Simulation summary

When AgSbO3 (C2/m) is calculated with r2SCAN meta-GGA, the electron band mass is 0.29 m_e.

We ran r2SCAN meta-GGA on Cd5BeS4Se2 (Pmm2) and found that its electron band mass is 0.16 m_e.

When Mg4S2SeTe (I-42m) is calculated with DFT (PBEsol), the electron band mass is 0.24 m_e.

We ran r2SCAN meta-GGA on orthorhombic Pb$_{2}$CdS$_{3}$ (Cmcm, #63) and found that its electron band mass is 0.50 m_e.